DFT results

In₂MgO₆V (P1, No. 1) by r2SCAN+U -> vib. entropy (50 K) 9 J/(mol K), vib. entropy (100 K) 39 J/(mol K), vib. entropy (200 K) 114 J/(mol K), vib. entropy (298 K) 182 J/(mol K), vib. entropy (600 K) 332 J/(mol K), vib. entropy (1000 K) 454 J/(mol K)
MoTiZr₂ (Fm3̄m, No. 225) by PBEsol+DMFT -> Sommerfeld coefficient γ 22.268 mJ/(mol K²)